Simulation summary

- perovskite Ti₃AlC: PBEsol+DMFT coefficient of the T-linear term in the electronic heat capacity 7.585 mJ/(mol K²)
- Li₅Sr₂Mg₂O₂F₉ (P4mm, tetragonal): r²SCAN, harmonic, at constant volume harmonic vibrational heat capacity at 298 K calculated with r2SCAN 410 J/(mol K)